C5H11NO5S in P-1 was studied in r2SCAN+rVV10, where its elastic constant (C11) equals 35.7 GPa, its elastic constant (C12) equals 9.1 GPa, its elastic constant (C13) equals 7.7 GPa, its elastic constant (C22) equals 30.6 GPa, its elastic constant (C23) equals 11.7 GPa and its elastic constant (C33) equals 23.1 GPa.